SnZnCu4 (space group F-43m, No. 216) by r²SCAN -> energy above the convex hull 77 meV/atom, cohesive energy of the solid 3.36 eV atom⁻¹, DOS(EF) 0.20 per eV per atom, γ_bare 2.82 mJ/(mol K²), calculated density 8.82 g/cm^3, heat of formation with spin-orbit effects included 0.028 eV atom⁻¹
CaInSn2 (space group P4/mmm) by r²SCAN -> energy above the convex hull 47 meV/atom, cohesive energy of the solid 3.13 eV atom⁻¹, DOS(EF) 0.43 per eV per atom, γ_bare 4.08 mJ/(mol K²), calculated density 6.19 g/cm^3, heat of formation with spin-orbit effects included -0.381 eV atom⁻¹